Task: estimate the r²SCAN result for In₃Rh₂La₂ (C2/m).
Answer: lightness (L*) 77, colour parameter a* -2, CIELAB b* (+ yellow, − blue) 2 and C* 3

Task: estimate the r²SCAN result for the (021) surface of Lu3TaO7 (C2221).
Answer: γ_surf 1.27 J/m2

Task: estimate the HSE result for In₂BeSe₄ (I4̄2m).
Answer: calculated band-gap energy 1.99 eV

Task: estimate the r²SCAN result for AgHoS₂ (P4₃2₁2).
Answer: 4d orbital population per Ag atom (occupied states) 9.8, centre of gravity of the occupied Ag 4d states with respect to the top of the valence band -3.56 eV, 5d orbital population per Ho atom (occupied states) 1.8, 3p orbital population per S atom (occupied states) 4.8 and centre of gravity of the occupied S 3p states with respect to the top of the valence band -3.06 eV

Task: estimate the r²SCAN+rVV10 result for CuLiKBr₃ (C2/m).
Answer: VB1–VB2 splitting 0.04 eV

Task: estimate the GGA-PBEsol result for ordered Zn₂Se₀.₅S₀.₅Po (I4̄) (+1% uniaxial strain along [110]).
Answer: calculated E_g (direct) 0.362 eV

Q: What does r²SCAN give for W₃Ta₅ (P4/mmm)?
A: The bulk modulus K is 239 GPa.

Task: estimate the r²SCAN result for Mo₃VGaS₈ (R3m).
Answer: shortest Ga–S distance 2.28 angstrom, shortest V–S distance 2.30 angstrom and shortest Mo–S distance 2.33 angstrom

Task: estimate the rigid-ion Morse (force field) result for ordered Ba₀.₂₅Sr₀.₇₅O (Pm3̄m).
Answer: mean atomic volume 18.0 Å³ per atom

Q: What does r²SCAN+rVV10 give for C₂₃H₁₄N₂ (P2₁)?
A: The m*_h,b is 1.7 m0.

Task: estimate the r²SCAN+rVV10, with independent particles result for Bi₅Sn₂Ba₄ (P2/m).
Answer: 193 nm k value of the film 1.76, n_film(193 nm) 1.05 and thickness for OD 3 at 193 nm 64 nm

Task: estimate the r²SCAN+rVV10 with HSE06 band edges result for ZnAl₂O₄ (110) grown on SrTiO₃ (110).
Answer: barrier height for holes going from ZnAl₂O₄ to SrTiO₃ 0.00218 eV and barrier height for electrons going from SrTiO₃ to ZnAl₂O₄ 2.71 eV

Task: estimate the r²SCAN+rVV10 result for Ba₃B₂S₆ (C2/c).
Answer: root-mean-square displacement of Ba along one axis at 298 K 0.108 angstrom, root-mean-square displacement of B along one axis at 298 K 0.106 angstrom and root-mean-square displacement of S along one axis at 298 K 0.113 angstrom

Q: What does SG4 give for SrBaB₂O₅ (P1)?
A: The calculated band-gap energy is 4.26 eV.

Task: estimate the r²SCAN+rVV10 result for BeTlNaF₄ (P2₁/m).
Answer: energy above the convex hull 14 meV/atom, E_coh per atom 4.51 eV/atom, theoretical density 5.43 g cm⁻³ and heat of formation with spin-orbit effects included -2.923 eV/atom

Q: What does r²SCAN give for ScPtSr₂O₆ (Fm3̄m)?
A: The real part of the dielectric constant at a wavelength of 633 nm is 4.0 and the ε_2 at 633 nm is 0.99.

Task: estimate the r²SCAN+U result for Cr₂ZnGeO₆ (R3).
Answer: B/G ratio 2.12, compressional wave velocity 7.88 km s⁻¹, shear-wave speed c_s 4.24 km s⁻¹, average acoustic velocity 4.73 km s⁻¹, θ_Debye 659 K and κ_min 2.0 W m⁻¹ K⁻¹

Task: estimate the r²SCAN result for Co₂Mg₃Sm₄ (P2/m).
Answer: Sm 5d contribution to N(E_F) in states per eV per Sm atom 1.00 and Co 3d contribution to N(E_F) in states per eV per Co atom 0.46

Task: estimate the rSCAN result for Al₄Cu₅ (I4/mmm).
Answer: calculated band-gap energy 0.00 eV

Q: What does HSE give for BiAlF6 (R-3)?
A: The ΔE_f is -3.07 eV/atom.

Task: estimate the r²SCAN result for ordered CuIn₀.₅Al₀.₅S₂ (I4̄).
Answer: B/G ratio 2.54, compressional wave velocity 5.41 km s⁻¹, shear-wave speed c_s 2.75 km s⁻¹, average acoustic velocity 3.08 km s⁻¹, θ_Debye 340 K and κ_min 0.83 W m⁻¹ K⁻¹

Task: estimate the r²SCAN+rVV10 result for BaLaCuSe3 (Cmcm).
Answer: mean atomic volume 27.5 Å³ per atom

Task: estimate the GW (G0W0@r²SCAN) result for ordered Ge₀.₁₂₅Si₀.₈₇₅ (Cm).
Answer: calculated band-gap energy 1.19 eV

Task: estimate the PET-OMat-S (machine-learned potential) result for Hg5S2SeTe2 (R3m).
Answer: lowest optical-branch frequency at the BZ center (negative for an imaginary mode) 17.71 cm^-1